## ZnRb2GeTe4 (space group No. 121)
PET-OMAD-S (machine-learned potential) results
formation energy from the elements: -0.56 eV/atom

## Heusler Co2FeSn (space group Fm-3m)
r2SCAN+rVV10 results
formation energy from the elements: -0.09 eV/atom

## ScInN2 (space group Pmc21)
HSE results
formation energy from the elements: -0.85 eV/atom

## CeBaTl2Se4 (space group No. 10)
r2SCAN+rVV10 results
formation energy from the elements: -1.44 eV/atom

## In4AgCd3Sr4 (space group No. 6)
GGA-PBEsol results
formation energy from the elements: -0.44 eV/atom

## WP4 (space group No. 15)
r²SCAN results
formation energy from the elements: -0.29 eV/atom

## PdZnLi2F8 (space group No. 65)
r²SCAN results
formation energy from the elements: -2.33 eV/atom

## IrMn2Ge (space group No. 123)
r2SCAN+rVV10 results
formation energy from the elements: -0.32 eV/atom

## PuLiF6 (space group No. 148)
r2SCAN+U results
formation energy from the elements: -3.34 eV/atom

## Zn4Cu5 (space group No. 139)
r²SCAN results
formation energy from the elements: -0.08 eV/atom

## Ca3ZnSn2 (space group P4/mmm)
GGA-PBEsol results
formation energy from the elements: -0.54 eV/atom

## VWTa2Te8 (space group No. 156)
rev-vdW-DF2 results
formation energy from the elements: -0.23 eV/atom